Ba₂Lu₂O₅ (barium lutetium oxide) (space group P4/mmm, tetragonal) was studied in MACE-MPA-0 (machine-learned potential), where its cell volume (Z = 1) equals 158.2 Å³ and its volume per atom equals 17.58 Å³.
Li2MgFeF6 (space group P1) was studied in r2SCAN+U, where its cell volume (Z = 1) equals 102.9 Å³.
Within PET-OMat-S+D3(BJ) (machine-learned potential), 2H-silicon carbide (space group P6₃mc, hexagonal) is found to have a cell volume of 41.10 Å³ and a number of formula units Z of 2.
Within DFT-r2SCAN, VRuN (vanadium ruthenium nitride) (space group I4̄m2, tetragonal) is found to have a cell volume (12 atoms) of 130.1 Å³ and a volume per atom of 10.84 Å³.
Cs₂YbFe(CN)₆ (space group Fm3̄m, cubic) was studied in DFT-r2SCAN, where its cell volume equals 1268 Å³ and its number of atoms in the cell equals 64.
Within DFT-r2SCAN, K₂EuNb₂O₇ (potassium europium niobium oxide) (space group I4/mmm, tetragonal) is found to have a cell volume (24 atoms) of 344.2 Å³ and a volume per atom of 14.34 Å³.
ordered Cd₀.₂₅Hg₀.₂₅Zn₀.₅S (space group P3m1, trigonal) was studied in DFT-r2SCAN, where its cell volume (8 atoms) equals 180.4 Å³.
Fe₅AlSi₄ (iron aluminum silicide) (space group Immm, orthorhombic) was studied in DFT-r2SCAN, where its cell volume (Z = 4) equals 412.8 Å³ and its volume per atom equals 10.32 Å³.
CsFe2F7 (space group P4/mbm) was studied in r2SCAN+U, where its cell volume equals 311.0 Å³, its number of formula units Z equals 2 and its volume per atom equals 15.55 Å³.
Sr₂ZnAsP (space group Cmc2₁, orthorhombic) was studied in r2SCAN+rVV10, where its cell volume (Z = 4) equals 517.6 Å³.
intermetallic Hg₂PtCu₃ (space group P3̄m1, trigonal) was studied in DFT-HSE06, where its cell volume equals 91.72 Å³ and its number of atoms in the cell equals 6.
Ni (nickel) (space group Cmcm, orthorhombic) was studied in DFT-PBEsol, where its cell volume (4 atoms) equals 43.63 Å³.